We ran r²SCAN+U on triclinic perovskite NiBiO₃ (temperature: 300) (remark: without scattering by spins) and found that its lattice thermal conductivity along the most conductive direction at 300 K (BTE, r2SCAN+U) is 3.87 W/mK, its r2SCAN+U BTE mean phonon thermal conductivity at 300 K neglecting phonon-isotope scattering is 3.21 W/mK, its κL along a at 300 K (BTE, r2SCAN+U) is 3.53 W/mK, its b-axis κL at 300 K from the phonon BTE with r2SCAN+U is 2.96 W/mK and its lattice thermal conductivity along the c axis at 300 K (BTE, r2SCAN+U) is 3.10 W/mK. We ran r²SCAN+U+rVV10 on LiAlTiO4 in P4322 (temperature: 300) and found that its lattice thermal conductivity along the most conductive direction at 300 K (BTE, r2SCAN+U) is 9.18 W/mK, its r2SCAN+U BTE mean phonon thermal conductivity at 300 K neglecting phonon-isotope scattering is 8.85 W/mK, its relative weight of four-phonon processes in the scattering of heat-conducting phonons at 300 K (r2SCAN+U Boltzmann transport) is 4.7 %, its MFP above which phonons contribute half of κL at 300 K from the Boltzmann transport equation with r²SCAN+U is 83.4 nm, its κL along a at 300 K (BTE, r2SCAN+U) is 8.61 W/mK and its b-axis κL at 300 K from the phonon BTE with r2SCAN+U is 8.61 W/mK. We ran r²SCAN+U on MgMnAl2O6 in R3 (temperature: 300) (remark: without scattering by spins) and found that its lattice thermal conductivity along the most conductive direction at 300 K (BTE, r2SCAN+U) is 26.43 W/mK, its r2SCAN+U BTE mean phonon thermal conductivity at 300 K neglecting phonon-isotope scattering is 23.79 W/mK, its κL along a at 300 K (BTE, r2SCAN+U) is 22.19 W/mK, its b-axis κL at 300 K from the phonon BTE with r2SCAN+U is 22.19 W/mK and its lattice thermal conductivity along the c axis at 300 K (BTE, r2SCAN+U) is 26.43 W/mK.